- Ag2Sn3Te4 (space group C2/m): r2SCAN+rVV10 energy of formation -0.18 eV/atom
- Mg3In6Ga2 (space group I4/mmm): r²SCAN energy of formation -0.03 eV/atom
- NaCdVO4 (space group Cmcm): r²SCAN energy of formation -2.20 eV/atom
- Al2Ge2Se3S (space group Fmm2): LDA energy of formation -0.54 eV/atom
- C20H14I2N4O2 (space group P-1): r2SCAN+rVV10 energy of formation 0.07 eV/atom
- Ca8Zn3Ag (space group P422): PET-OMat-S (machine-learned potential) energy of formation -0.19 eV/atom
- RbCoF3 (rubidium cobalt trifluoride) (space group P4/mmm): SCAN (remark: doubtful: it includes the strain energy of another functional's geometry) energy of formation -2.56 eV/atom
- ScTlS2 (space group R-3m): HSE (remark: doubtful: it includes the strain energy of another functional's geometry) energy of formation -1.52 eV/atom
- CaMgPd2Ge2 (space group P-3m1): r²SCAN energy of formation -0.69 eV/atom
- HfTaFe4 (space group F-43m): GGA-PBEsol energy of formation -0.29 eV/atom
- Hf2ZrTaSi2 (space group Fmm2): r2SCAN+SOC energy of formation -0.75 eV/atom
- Mg3TcH7 (space group P6_3/mmc): r²SCAN energy of formation -0.35 eV/atom